{"formula": "NpTe", "sg": "Fm-3m", "xc": "r2SCAN+rVV10", "maximum local magnetic moment [Bohr magnetons]": 3.96, "J_s [T]": 0.00, "magnitude of the spin polarization at the Fermi level [%]": 0.0, "ferromagnetic stabilization energy relative to the lowest competing magnetic order [meV per magnetic atom]": -325}